First-principles data

Within r2SCAN with HSE06's shift, amorphous Al63Si32B5 oxynitride with 33% N (remark: a learned potential made the glass) is found to have a calculated Tauc gap energy ET of 5.093 eV and a refractive index n at λ = 633 nm of 1.781.
Within r2SCAN with HSE06's shift, 46.7SiO2–19.8Al2O3–33.5SrO glass (mol%) (remark: a learned potential made the glass) is found to have a calculated Tauc gap energy ET of 5.998 eV and a refractive index n at λ = 633 nm of 1.595.
Within r2SCAN with HSE06's shift, Ge22Te62Se16 glass (remark: a learned potential made the glass; this method failed a lab check: Tauc gap, between like materials) is found to have a calculated Tauc gap energy ET of 0.605 eV.
Al0.75Si0.25O1.371N0.169 glass was studied in r2SCAN with HSE06's shift (remark: a learned potential made the glass), where its calculated Tauc gap energy ET equals 5.589 eV and its refractive index n at λ = 633 nm equals 1.685.